DFT results

hexagonal Mg$_2$CuIn (P6$_3$/mmc) | r2SCAN | width of the photon-energy range with hyperbolic dispersion 0.07 eV | average interband ε₂ between 800 and 2500 nm 25
tetragonal SrSc$_4$Ni$_5$ (P4/mmm) | r2SCAN | width of the photon-energy range with hyperbolic dispersion 0.00 eV | average interband ε₂ between 800 and 2500 nm 33
trigonal Sr$_2$In$_3$Al (P3m1) | r2SCAN | width of the photon-energy range with hyperbolic dispersion 0.00 eV | average interband ε₂ between 800 and 2500 nm 15
orthorhombic BaY$_4$S$_6$ (Cmcm) | r2SCAN | width of the photon-energy range with hyperbolic dispersion 1.12 eV | average interband ε₂ between 800 and 2500 nm 4.9
PdPt7Bi2Sb2 (I4/mmm) | r2SCAN | width of the photon-energy range with hyperbolic dispersion 0.00 eV | average interband ε₂ between 800 and 2500 nm 46
tetragonal BiScNbO$_6$ (P4$_2$nm) | r2SCAN | width of the photon-energy range with hyperbolic dispersion 0.17 eV | average interband ε₂ between 800 and 2500 nm 2.0
trigonal Sr$_6$Rh$_2$Pt (P$\bar{3}$1m) | r2SCAN | width of the photon-energy range with hyperbolic dispersion 0.00 eV | average interband ε₂ between 800 and 2500 nm 22
Mg6Pd5Bi (Immm) | r2SCAN | width of the photon-energy range with hyperbolic dispersion 0.00 eV | average interband ε₂ between 800 and 2500 nm 44
orthorhombic Mg$_3$Pd$_3$In$_2$ (Immm) | r2SCAN | width of the photon-energy range with hyperbolic dispersion 0.00 eV | average interband ε₂ between 800 and 2500 nm 45
rhombohedral LaYTe$_2$ (R3m) | r²SCAN+rVV10 | width of the photon-energy range with hyperbolic dispersion 0.00 eV | average interband ε₂ between 800 and 2500 nm 31
Ni9GaSi2 (P4/mmm) | r2SCAN | width of the photon-energy range with hyperbolic dispersion 0.00 eV | average interband ε₂ between 800 and 2500 nm 63